- Al2Ni (No. 189): r2SCAN formation energy -0.4 eV per atom
- Co4GeMn2Si (No. 123), 1/1 superlattice: mBEEF (remark: doubtful: it includes the strain energy of another functional's geometry) formation energy -0.5 eV per atom
- C2TaTi3 (No. 166): r2SCAN formation energy -0.7 eV per atom
- InGa5AsSb5 (P3m1): PBEsol formation energy -0.1 eV per atom